DFT results

Cs$_3$TaSe$_4$ (Pnma)
functional: an independent-particle absorption spectrum (r2SCAN+rVV10, shifted to HSE06's gap)
birefringence at 589 nm: 0.018
refractive index at 589 nm: 2.21
calculated height of the onset of absorption above the band gap: 0.11 eV

CaSnSiS$_4$ (Pnma)
functional: an independent-particle absorption spectrum (r2SCAN+rVV10, shifted to HSE06's gap)
birefringence at 589 nm: 0.212
refractive index at 589 nm: 2.62
calculated height of the onset of absorption above the band gap: 0.30 eV

K$_2$Mg$_2$TeO$_6$ (C2/m)
functional: an independent-particle absorption spectrum (r2SCAN, shifted to HSE06's gap)
birefringence at 589 nm: 0.032
refractive index at 589 nm: 1.70
calculated height of the onset of absorption above the band gap: 0.58 eV

Ba3CaMoO7 (P21/m)
functional: an independent-particle absorption spectrum (r2SCAN, shifted to HSE06's gap)
birefringence at 589 nm: 0.030
refractive index at 589 nm: 2.19
calculated height of the onset of absorption above the band gap: 0.28 eV